Mg4Rh5Ge (P4/mmm) by r2SCAN => field gradient Vzz (Ge) -3.99 ×10²¹ V/m², field gradient's asymmetry (Ge) 0.00, quadrupole coupling size (Ge) 18.9 MHz, highest NQR line (Ge) 3.15 MHz
Cr₃B₄ (Immm), (112) surface plane by r2SCAN => surface energy 2.44 J/m2
IrPS (P213), Br on S's site by DD-RSH-CAM => transition level above valence band (+1/0) 2.20 eV, transition level below conduction band (+1/0) 0.32 eV, transition level above valence band (0/-1) 2.52 eV, transition level below conduction band (0/-1) 0.01 eV
Co₈Cu (I4/mmm) by HSE06 (remark: doubtful: it relaxed to a cell whose proportions differ from the given one's by over 8%) => net magnetic moment 1.82 μB/atom
Ti₈Bi₂Sb (C2/m) by r2SCAN => resistivity times mean free path along worst axis 81.2 ×10⁻¹⁶ Ω m²
Pd₆Au₅Ge (Immm) by r2SCAN => electrons per atom (filled shells, Pd 4d) 9.4, band centre from the Fermi level (filled shells, Pd 4d) -2.57 eV, electrons per atom (filled shells, Au 5d) 9.7, band centre from the Fermi level (filled shells, Au 5d) -3.95 eV, electrons per atom (filled shells, Ge 4s) 1.4, band centre from the Fermi level (filled shells, Ge 4s) -9.40 eV
MgGeAs₂ (I4̄2d), Ni substituting for Ge (Ni_Ge) by r2SCAN, against HSE06's band edges => defect's donor level, below the conduction-band bottom 1.34 eV, defect's acceptor level, above the valence-band top 0.41 eV, defect's deepest level, from the nearer band edge 0.41 eV
In₄As₃P (Pmm2) by r2SCAN+rVV10 => energy above hull 2 meV/atom, cohesive energy 3.27 eV/atom, density 5.41 g/cm³
C₁₈H₆Mn₃O₁₂ (P2₁/c) by r2SCAN+rVV10 shifted to the HSE06 gap => refractive index at 589 nm (along b) 1.68, refractive index at 589 nm (at 13° from c) 1.94, refractive index at 589 nm (at 22° from a) 2.02
Ga₂AlSb₃ (I4̄m2), positive charge carriers (holes) by r2SCAN+SOC (remark: The undoped crystal's own electrons and holes change the coefficient by 10 μV/K or more up to 10¹⁹ per cm³ at 900 K, and the second set's often at heavier doping and lower temperature too. Those values hang on the gap, and on giving electrons and holes the same relaxation time. r2SCAN usually makes a gap too narrow. HSE06 gives these bands a gap of 0.96 eV) => highest power factor over relaxation time (with a coefficient of at least 100 microvolt per K, 600 K) 15 ×10¹⁰ W/(m K² s), highest power factor over relaxation time (with a coefficient of at least 100 microvolt per K, 900 K) 34 ×10¹⁰ W/(m K² s)
Zr₂Zn₃Si (Pmm2) by r2SCAN => formation energy -0.47 eV/atom
MgCd₂I₆ (C2/m) by r2SCAN+SOC => valence spin splitting 0.00 meV, valence spin splitting coefficient α 0.00 eV Å, conduction spin splitting 0.00 meV, conduction spin splitting coefficient α 0.00 eV Å
Pca21 ZrO2(110) on F-43m SiC(110) by r2SCAN+rVV10 => work of separation 2.56 J/m², shortest distance across 1.68 Å, interface dipole -1.80 eV
Ni₁₄GaSi (P4/mmm) by r2SCAN+SOC => spin magnetisation 0.56 T
K₃Mn₂SnCl₉ (P3̄m1) by HSE06 => sizes of the largest moments within atomic spheres (Mn) 4.43 μB
Ca2Pd3SnGe4 (P-4m2) by r2SCAN => reflectance (450 nm) 46 %, reflectance (550 nm) 50 %, reflectance (633 nm) 57 %, reflectance (650 nm) 57 %